DFT results

r²SCAN predicts that GaAl7N8 [Cm] has a Froehlich coupling parameter of the electron polaron of 0.685, a polaron binding energy for electrons of 76 meV, a polaron mass for electrons of 0.35 m0, a Frohlich coupling strength for holes of 1.48, a h⁺ polaron binding energy of 166 meV and an effective mass of the hole polaron of 1.8 m0.

r²SCAN gives InPS4 [I-4] a Froehlich coupling parameter of the electron polaron of 1.16, a polaron binding energy for electrons of 34 meV, a polaron mass for electrons of 0.53 m0, a Frohlich coupling strength for holes of 1.70, a h⁺ polaron binding energy of 50 meV and an effective mass of the hole polaron of 1.3 m0.

r²SCAN gives LiNbO3-type MgSnO3 a Froehlich coupling parameter of the electron polaron of 1.32, a polaron binding energy for electrons of 103 meV, a polaron mass for electrons of 0.42 m0 and a mean longitudinal optical phonon energy of 77 meV.

r²SCAN gives orthorhombic ZnSiN2 [Pna2_1] a Froehlich coupling parameter of the electron polaron of 0.740, a polaron binding energy for electrons of 69 meV, a polaron mass for electrons of 0.39 m0, a Frohlich coupling strength for holes of 1.75 and a h⁺ polaron binding energy of 167 meV.

r²SCAN gives Ca4SbAsO [I4mm] a Froehlich coupling parameter of the electron polaron of 0.973, a polaron binding energy for electrons of 32 meV, a polaron mass for electrons of 0.34 m0, a Frohlich coupling strength for holes of 1.22, a h⁺ polaron binding energy of 40 meV and an effective mass of the hole polaron of 0.57 m0.